Computed values

We ran ensemble Monte Carlo (on r2SCAN's valleys corrected by HSE06) on ordered In0.75Al0.25P in P-43m and found that its (v_peak − vd(2E_peak))/v_peak for electrons is 30 %, its electron peak velocity v_peak is 1.85 10⁷ cm/s, its field strength at which the electron drift velocity rises to 90% of its maximum is 14 kV/cm, its Monte Carlo electron mobility along the field is 2200 cm²/Vs, its electron peak-velocity field is 21 kV/cm and its electron ⟨E⟩ at 100 kV/cm is 0.540 eV.
We ran ensemble Monte Carlo (on r2SCAN's valleys corrected by HSE06) on Sr2Zn2As3 in C2/m (remark: with couplings borrowed from higher states) and found that its (v_peak − vd(2E_peak))/v_peak for electrons is 11 %, its electron peak velocity v_peak is 0.81 10⁷ cm/s, its field strength at which the electron drift velocity rises to 90% of its maximum is 30 kV/cm, its Monte Carlo electron mobility along the field is 380 cm²/Vs, its electron ⟨E⟩ at 20 kV/cm is 0.062 eV and its average electron velocity over the first 50 nm at 20 kV/cm is 0.54 10⁷ cm/s.
When AgGaTe2 in I-42d is calculated with ensemble Monte Carlo (on r2SCAN's valleys corrected by HSE06), the (v_peak − vd(2E_peak))/v_peak for electrons is 35 %, the electron peak velocity v_peak is 1.53 10⁷ cm/s, the field strength at which the electron drift velocity rises to 90% of its maximum is 4.8 kV/cm, the Monte Carlo electron mobility along the field is 3400 cm²/Vs, the electron peak-velocity field is 6.5 kV/cm and the electron ⟨E⟩ at 20 kV/cm is 0.465 eV.